compound  space group  functional  result
BNi5Si2Ti  Amm2  DFT-PBEsol  volume of the conventional unit cell 191.3 Å³; number of formula units Z 2
4H-CdI2  -  DFT (LDA)  volume of the conventional unit cell 205.2 Å³; number of atoms in the cell 6
NaO2  Cmce  DFT-r2SCAN  volume of the conventional unit cell (24 atoms) 305.3 Å³; volume per atom 12.72 Å³
Mo4NbTaW2  R-3m  PET-OMat-S (machine-learned potential)  volume of the conventional unit cell (hexagonal axes) 393.3 Å³; number of formula units Z 3
AlN4Sc2Y  Cmmm  PET-OMAD-S+D3(BJ) (machine-learned potential)  volume of the conventional unit cell (Z = 2) 175.2 Å³
As3O2PS4  P-1  r2SCAN+D4  volume of the conventional unit cell (20 atoms) 463.2 Å³
IrNbNiZn  I-4m2  DFT-r2SCAN  volume of the conventional unit cell 111.3 Å³; number of atoms in the cell 8
ordered Ti0.5Zr0.5O2  P2_1/m  DFT (LDA)  volume of the conventional unit cell 125.2 Å³; number of atoms in the cell 12